First-principles data

Task: estimate the DFT (PBEsol) result for Re3SnGe2 (space group P6/mmm, no. 191).
Answer: cell volume (Z = 1) 107.5 Å³

Task: estimate the DFT (PBEsol) result for Al2AsSb (space group Fdd2, no. 43).
Answer: volume of the conventional unit cell 829.7 Å³ and number of formula units Z 8

Task: estimate the PET-OMat-S (machine-learned potential) result for LaBr2Cl (space group Pm, no. 6).
Answer: cell volume 244.1 Å³ and number of atoms in the cell 8

Task: estimate the DFT-LDA result for MgAg2Se4 (space group I41/a, no. 88).
Answer: cell volume 598.0 Å³ and number of atoms in the cell 28